We ran PBEsol+SOC on hexagonal Gd2O2S (remark: other calculations of this phase find no net moment) and found that its net magnetic moment is 13.91 μB per formula unit.
We ran r²SCAN+rVV10 on InPb3 [Pm-3m] and found that its net magnetic moment is 0.00 μB per formula unit.
We ran r²SCAN on TiTaMoMn [F-43m] and found that its net magnetic moment is 0.00 μB per formula unit.
When Zn3Ga2Al4Se12 [C2] is calculated with r²SCAN+rVV10, the net magnetic moment is 0.00 μB per formula unit.
We ran r²SCAN on Ba2Zr5O9 [P4/mmm] and found that its net magnetic moment is 0.00 μB per formula unit.
We ran r²SCAN+rVV10 on K2AgSbTe3 [P2_13] and found that its net magnetic moment is 0.00 μB per formula unit.
When SrBiMnO4 [C2] is calculated with r²SCAN (remark: another spin order may be lower), the net magnetic moment is 4.00 μB per formula unit.
When RbCoO6Br [P312] is calculated with r²SCAN (remark: another spin order may be lower), the net magnetic moment is 1.00 μB per formula unit.
When LaAlTeO6 [P-31c] is calculated with r²SCAN+rVV10, the net magnetic moment is 0.00 μB per formula unit.
We ran LDA on SrRuO3 [I4/mcm] and found that its net magnetic moment is 1.29 μB per formula unit.
When V4Cr5Al [P4/mmm] is calculated with r²SCAN, the net magnetic moment is 5.85 μB per formula unit.
We ran LDA on FeAl2B6 [R-3m] (remark: another spin order may be lower) and found that its net magnetic moment is 1.97 μB per formula unit.
We ran r²SCAN on Tl2MnSnTe4 [I-42m] and found that its net magnetic moment is 0.00 μB per formula unit.
When YPu5P6 [C2/m] is calculated with r²SCAN, the net magnetic moment is 24.80 μB per formula unit.
We ran r²SCAN on LaHoO2Te [I4mm] (remark: 4f moments left out) and found that its net magnetic moment is 0.00 μB per formula unit.
When FeNiZnSn [P4mm] is calculated with WC (remark: another spin order may be lower), the net magnetic moment is 2.49 μB per formula unit.
When CuCoCrO4 [Cmcm] is calculated with r²SCAN (remark: another spin order may be lower), the net magnetic moment is 3.98 μB per formula unit.
When NaVTeO6 [P3] is calculated with r²SCAN+rVV10, the net magnetic moment is 0.00 μB per formula unit.
We ran r²SCAN on BaIBr [P4/nmm] and found that its net magnetic moment is 0.00 μB per formula unit.
We ran r²SCAN on Ba2Cd3Bi4 [Cmce] and found that its net magnetic moment is 0.00 μB per formula unit.
When DyZr3N2 [R-3m] is calculated with r²SCAN (remark: 4f moments left out), the net magnetic moment is 0.00 μB per formula unit.
We ran r²SCAN on Mg8CoNiO10 [P1] (remark: another spin order may be lower) and found that its net magnetic moment is 1.0 μB per formula unit.
We ran MS-PBEl on SrMnTeO6 [P312] (remark: other calculations of this phase find no net moment) and found that its net magnetic moment is 3.00 μB per formula unit.
When Ca2Ni6P5 [I4/mmm] is calculated with PBE, the net magnetic moment is 0.00 μB per formula unit.